Calculated properties

formula & space group & system & theory & remark & result \\
\hline
K2AgAuH6 & I4/mmm, tetragonal & - & r2SCAN meta-GGA & - & mean electron mass 0.54 electron masses \\
NiPdF6 & R-3, rhombohedral & (01-12) slab, outermost layer a half-occupied layer of F, subsurface 2 F and NiPd & r2SCAN+U & - & filled surface states above valence top 0.15 eV; empty surface states below conduction bottom 0.11 eV; tensile surface stress averaged over directions 0.6 N/m \\
Sn2Si3Ge5 & R3m, rhombohedral & - & PET-OMAD-S (machine-learned potential) & - & lowest optical phonon at the zone centre (negative if imaginary) 32.77 cm⁻¹; mean lattice thermal conductivity at 300 K 14.17 W/(m K); lattice thermal conductivity across the c axis at 300 K 17.15 W/(m K); lattice thermal conductivity along the c axis at 300 K 8.195 W/(m K); mean lattice thermal conductivity at 300 K with a single isotope of each element 15.53 W/(m K) \\
BaC2 & C2/c & - & HSE06 hybrid DFT & - & theoretical band gap 3.25 eV \\
Zr2Ta3Ir & P63/mmc, hexagonal & neutral vacant Zr site, 36-site supercell & HISS & doubtful: the average over energy may be far from the value at the Fermi level itself, and can even change the other way & density of states within about 0.4 eV of the Fermi level 0.541 states/eV per atom \\
C12H17ClN2OS & P-1, triclinic & - & r2SCAN+rVV10 & - & field gradient Vzz (O) 14.5 ×10²¹ V/m²; field gradient's asymmetry (O) 0.71; quadrupole coupling size (O) 8.95 MHz; highest NQR line (O) 2.48 MHz; field gradient Vzz (S) -21.6 ×10²¹ V/m²; field gradient's asymmetry (S) 0.90 \\
Mg2Al3CrS8 & R-3m, rhombohedral & temperature: 300 K & r2SCAN meta-GGA & - & median free path (heat carriers) 86 nm; median speed (heat carriers) 3.9 km/s; median lifetime (heat carriers) 17 ps \\
Ba3Ti2TaO9 & P-3m1 & - & r2SCAN+U & - & states at the Fermi level 0.14 per eV per atom \\
NaVTeO6 & P-31c, trigonal & - & HSE06 hybrid DFT & - & theoretical least direct gap 3.13 eV; theoretical band gap with spin-orbit coupling 2.99 eV; theoretical least direct gap with spin-orbit coupling 3.13 eV \\
Co4PtNi & Pmm2, orthorhombic & neutral Co-on-Ni antisite defect, 36-site supercell & BEEF-vdW & - & density of states within about 0.4 eV of the Fermi level 1.077 states/eV per atom; spin polarisation near the Fermi level -64.60 %; net spin moment of the cell 47.51 μB; largest spin moment on one atom 1.738 μB \\
SrSn2As2 & R-3m, rhombohedral & (11-20) slab, thickness t = 4.2 Å & r2SCAN meta-GGA & - & mean distance to the nearest neighbour 2.704 Å; distance between the film's outermost nuclei 2.075 Å; shortest distance between two atoms 2.617 Å \\
ScHf4Ti & Amm2, orthorhombic & +2.4% (100) biaxial strain & r2SCAN meta-GGA & - & lattice constant a 4.893 Å; lattice constant b 9.753 Å; lattice constant c 5.633 Å; density 9.969 g/cm³; mean distance to the nearest neighbour 3.061 Å; shortest distance from Hf to its first shell of neighbours 3.035 Å \\